Calculated properties

crystal & symmetry & method & remark & result \\
\hline
CuTiO3 & Pnma, No. 62 & PET-OMat-S (machine-learned potential) & - & cell volume V 205.0 Å³; number of atoms in the cell 20; volume per atom 10.25 Å³ \\
gamma''-NbNi3 & I4/mmm, No. 139 & HISS & - & unit cell volume (Z = 2) 94.21 Å³ \\
Hf3Au2 & I4/mmm, No. 139 & optB86b-vdW & - & volume of the conventional unit cell 197.3 Å³; number of formula units Z 2; volume per atom 19.73 Å³ \\
Fe5B2Pb & I4/mcm, No. 140 & SevenNet-l3i5 (machine-learned potential) & - & unit cell volume (Z = 4) 404.7 Å³ \\
YTiNbO6 & P21/c, No. 14 & r²SCAN & - & cell volume V (36 atoms) 421.2 Å³; volume per atom 11.70 Å³ \\
HfSn & P213, No. 198 & PET-MAD-S 1.6 (machine-learned potential) & - & conventional cell volume 178.4 Å³; number of formula units Z 4 \\
Y4HfTi3O14 & R-3m & GGA-PBEsol & - & unit cell volume (hexagonal axes, 66 atoms) 782.1 Å³; volume per atom 11.85 Å³ \\
InAu2ZnAl & P3m1, No. 156 & LAK & - & cell volume (Z = 1) 102.7 Å³; volume per atom 20.55 Å³ \\
cubic Laves phase ScCo2 & - & MS2 & - & conventional cell volume (Z = 8) 322.3 Å³; volume per atom 13.43 Å³ \\
Li4P2S6 & P-31m & r²SCAN & - & unit cell volume 210.7 Å³; number of formula units Z 1 \\
vacancy-ordered double perovskite Cs2TeI6 & - & PET-OMat-S (machine-learned potential) & - & cell volume V (36 atoms) 1773 Å³ \\
GaAlAsSb & P3m1, No. 156 & MACE-MPA-0+D3(BJ) (machine-learned potential) & - & unit cell volume 102.1 Å³; number of formula units Z 1 \\
Ca4Ga2As2S3 & P-3m1, No. 164 & r²SCAN & - & cell volume V (11 atoms) 255.0 Å³ \\
YV5Co3 & Pmm2 & r²SCAN & - & conventional cell volume (Z = 8) 1022 Å³ \\
V2B3 & Cmcm, No. 63 & GGA-PBEsol & - & unit-cell volume 162.6 Å³; number of formula units Z 4; volume per atom 8.130 Å³ \\
ordered Mg0.2Zn0.8O & C2/m, No. 12 & GGA-PBEsol & - & cell volume V (20 atoms) 192.7 Å³ \\
ordered GaTe0.5Se0.5 & R3m, No. 160 & revPBE+D3(BJ) & - & conventional cell volume (hexagonal axes) 316.8 Å³; number of atoms in the cell 12 \\
Sn2Ge3Se6 & C2, No. 5 & MACE-MPA-0 (machine-learned potential) & - & unit cell volume (Z = 2) 573.7 Å³ \\
Chevrel-phase Mo3S4 & - & non-SCC DFTB+LJ (tight binding) & doubtful: it relaxed to a cell whose proportions differ from the given one's by over 8% & unit cell volume (hexagonal axes) 906.9 Å³; number of atoms in the cell 42; volume per atom 21.59 Å³ \\
HfTa4C4N & I4/m, No. 87 & r²SCAN & - & volume of the unit cell (20 atoms) 225.2 Å³; volume per atom 11.26 Å³ \\
SrPbAsBr & Pmm2 & PET-OMat-S+D3(BJ) (machine-learned potential) & - & unit-cell volume 169.8 Å³; number of formula units Z 1 \\
Pd4Ag3Sn2 & C2/m, No. 12 & PET-OMat-S (machine-learned potential) & - & unit-cell volume (18 atoms) 311.6 Å³ \\
V4CoOsBe2 & Pm, No. 6 & r²SCAN & - & unit-cell volume (Z = 1) 92.88 Å³ \\
GeSi5 & C2/m, No. 12 & GFN1-xTB (tight binding) & - & unit cell volume (24 atoms) 536.7 Å³ \\
MgBe2P2 & P-3m1, No. 164 & r2SCAN+rVV10 & - & cell volume (5 atoms) 71.00 Å³ \\
MoZn2 & R-3m & HSE & - & volume of the conventional unit cell (hexagonal axes) 134.8 Å³; number of atoms in the cell 9; volume per atom 14.98 Å³ \\
MgFeGeO4 & Pnma & PBE+U & - & unit cell volume (28 atoms) 327.0 Å³; volume per atom 11.68 Å³ \\
NaB2F7 & C2, No. 5 & GGA-PBE & - & volume of the unit cell (Z = 2) 338.2 Å³ \\
KCsS & P63/mmc & r²SCAN & - & conventional cell volume (6 atoms) 210.7 Å³ \\
Cs4IrO4 & C2/m, No. 12 & r²SCAN & - & unit cell volume 447.0 Å³; number of formula units Z 2; volume per atom 24.83 Å³ \\
Li2PdAg2 & R-3m & rev-vdW-DF2 & - & cell volume (hexagonal axes) 230.9 Å³; number of formula units Z 3 \\
ScAsS3Se & P1, No. 1 & GGA-PBEsol & - & cell volume 142.1 Å³; number of formula units Z 1 \\